Crystal & Space group & Theory & F_vib(50 K) [meV per atom] & F_vib(100 K) [meV per atom] & F_vib(200 K) [meV per atom] & F_vib(298 K) [meV per atom] & F_vib(600 K) [meV per atom] & F_vib(1000 K) [meV per atom] \\
\hline
Ta3S2 & Aem2 & r2SCAN & 40 & 37 & 22 & -3 & -122 & -337 \\
CaMo6S8 & R-3 & r2SCAN & 43 & 40 & 25 & 2 & -112 & -322 \\
rhombohedral BaCaF₂ & R3̄m, #166 & r2SCAN & 31 & 27 & 7 & -23 & -160 & -399 \\
SrPdPt2O6 & Cmmm & r2SCAN & 69 & 67 & 59 & 43 & -41 & -207 \\
BaCaSn & Pnma & r2SCAN & 17 & 10 & -21 & -63 & -236 & -526 \\
triclinic SrWF₆ & P1̄, #2 & r²SCAN+U & 48 & 44 & 29 & 4 & -110 & -320 \\
SrMgNi(PO4)2 & P-1 & r²SCAN+U & 87 & 85 & 78 & 63 & -12 & -164 \\
Ag6TeO6 & R-3 & r2SCAN & 45 & 40 & 21 & -8 & -135 & -361 \\
triclinic MnGa₂TeSe₃ & P1, #1 & r²SCAN+rVV10 & 27 & 22 & -1 & -35 & -181 & -436 \\
trigonal Ba₃Ta₂MoO₉ & P3̄m1, #164 & r²SCAN+U & 56 & 54 & 42 & 22 & -78 & -266 \\
monoclinic SrCaCoN₂ & C2/m, #12 & r2SCAN & 52 & 49 & 37 & 16 & -88 & -283 \\
NASICON-type AgHf₂(PO₄)₃ & - & r2SCAN & 86 & 84 & 72 & 55 & -32 & -199 \\
Zr2O(AsO4)2 & C2/m & r2SCAN & 75 & 73 & 64 & 48 & -36 & -201 \\
monoclinic Sr₃ZnCoO₆ & C2/c, #15 & r²SCAN+U & 55 & 54 & 43 & 24 & -72 & -257 \\
TiP2S6 & Fdd2 & r2SCAN & 51 & 48 & 34 & 11 & -99 & -301 \\
monoclinic AgZnPO₄ & P2₁/c, #14 & r2SCAN & 77 & 74 & 60 & 40 & -56 & -236 \\
monoclinic Al₂Se₃ & Cc, #9 & r²SCAN+rVV10 & 39 & 35 & 18 & -10 & -135 & -360 \\
Ba2Bi2Si4O13 & C2/c & r2SCAN & 77 & 75 & 64 & 46 & -42 & -213 \\
SrCu2GeS4 & C2 & r2SCAN & 35 & 30 & 10 & -20 & -155 & -392 \\
corundum-type Mg₄Ta₂O₉ & - & r2SCAN & 73 & 72 & 65 & 52 & -24 & -180 \\
rhombohedral KErTe₂ & R3̄m, #166 & r²SCAN+rVV10 & 18 & 10 & -19 & -60 & -230 & -516 \\
monoclinic LiYb₂Cl₅ & C2/c, #15 & r2SCAN & 27 & 22 & 0.0 & -34 & -179 & -432 \\
orthorhombic Hf₃BN₂ & Immm, #71 & r2SCAN & 62 & 60 & 50 & 31 & -62 & -242 \\
orthorhombic YCoAl₂ & Cmcm, #63 & r2SCAN & 39 & 37 & 22 & -2 & -118 & -331 \\